Calculated properties

| compound | symmetry | functional | result |
|---|---|---|---|
| BaSr$_{5}$SPo$_{3}$Te$_{2}$ | Cm, #8 | DFT-PBEsol | cell volume V (Z = 2) 874.7 Å³ |
| SrIr | Pnma | PET-OMat-S (machine-learned potential) | unit cell volume (8 atoms) 227.5 Å³ |
| Mg$_{2}$Mn(PO$_{4}$)$_{2}$ | P2$_{1}$/c, #14 | r2SCAN+U | cell volume V (Z = 2) 329.7 Å³ |
| RuSi (ruthenium monosilicide) | F$\bar{4}$3m, #216 | DFT (r2SCAN) | unit-cell volume (8 atoms) 147.4 Å³; volume per atom 18.42 Å³ |
| CaZn$_{2}$ | Imma, #74 | DFT-PBEsol | unit cell volume 241.2 Å³; number of atoms in the cell 12 |
| Ti$_{2}$Pd$_{2}$Cu$_{2}$GaAl | P$\bar{4}$m2, #115 | DFT (r2SCAN) | unit cell volume 113.5 Å³; number of atoms in the cell 8 |
| Hg$_{2}$SeTe | R3m, #160 | DFT-PBEsol | cell volume V (hexagonal axes) 381.5 Å³; number of formula units Z 3 |
| LuAuSTe | R$\bar{3}$m, #166 | r2SCAN+D3(BJ) | unit cell volume (hexagonal axes, Z = 6) 616.2 Å³ |